We ran r²SCAN+rVV10 shifted to the HSE06 gap on monoclinic Sr3ScBi3 [C2/m] and found that its refractive index at long wavelengths is 3.05, its electronic permittivity is 9.28, its refractive index at 589 nm is 4.22, its birefringence at long wavelengths is 0.147, its birefringence at 589 nm is 0.524 and its onset of direct absorption at 1 per μm is 1.69 eV.